Calculated properties

We ran HSE06 on BaCo2(AsO4)2 (R-3) and found that its maximum magnitude of the atomic-sphere moment μ(Co) is 2.63 μB. In the lab, it shows an ordered moment of 2.9 μB (single crystal, for Co, 4.2 K, helimagnetic, moments in (001) plane, neutron diffraction).

When Ba3Ir (P63/mcm) is calculated with r2SCAN+rVV10, the total spin moment (SOC included) is 0.00 μB per formula unit.

When MgAu5Te (P4/mmm) is calculated with r²SCAN, the imaginary part of the interband dielectric function at 3 eV is 9.3 and the imaginary part of the interband dielectric function at 5 eV is 5.2.

When B2 SrO is calculated with r²SCAN, the O 2p electron count per atom (filled states) is 5.4 and the VBM-referenced center of mass of the occupied O 2p partial DOS is -1.19 eV.

We ran r2SCAN+rVV10 on AcSBr (P21/c) and found that its density is 5.70 g/cc, its decomposition energy (negative if stable) is 12 meV/atom and its crystal binding energy relative to isolated atoms is 5.26 eV per atom.

When Hf2Pt2AlBi (I-42d) is calculated with r²SCAN, the Hf 5d electron count per atom (filled states) is 2.9, the VBM-referenced center of mass of the occupied Hf 5d partial DOS is -2.48 eV, the Pt 5d electron count per atom (filled states) is 8.8, the VBM-referenced center of mass of the occupied Pt 5d partial DOS is -4.08 eV, the Al 3p electron count per atom (filled states) is 2.5 and the VBM-referenced center of mass of the occupied Al 3p partial DOS is -2.43 eV.

When TmAu3Al7 (R-3c) is calculated with r²SCAN, the superconducting Tc at mu* = 0.10 in the absence of 4f moments is 0.00 K and the superconducting Tc at mu* = 0.16 in the absence of 4f moments is 0.00 K.

When Ca3Ce2HfP6 (C2/m) is calculated with r²SCAN, the average Bader volume of Ca is 13.8 Å3, the average Bader volume of Ce is 19.3 Å3, the average Bader volume of Hf is 14.0 Å3 and the average Bader volume of P is 31.2 Å3.

We ran r2SCAN+D4 on NdScO3 (Pnma) and found that its polycrystalline shear modulus G is 89.6 GPa, its Young's modulus of a randomly oriented polycrystal is 230 GPa, its ν_iso is 0.283, its c11 is 291 GPa, its c12 is 117 GPa and its c13 is 133 GPa.

We ran r2SCAN+U on CuCrV4O12 (C2) and found that its pressure coefficient of the band gap dE_g/dP is -14.1 meV/GPa, its theoretical band gap volume deformation potential is 1.03 eV, its theoretical logarithmic volume derivative of the minimum direct bandgap is 0.34 eV, its d ln μ/d ln V of the magnetic moment μ is -0.13 and its K is 73.4 GPa.

We ran r²SCAN on the Be_B–C_B pair in BN (F-43m) and found that its metastable (-1/-2) defect level above the top of the valence band is 4.95 eV.

When the HfGa3/Si (110) contact is calculated with r²SCAN, the interfacial energy σ is 1.01 J m⁻².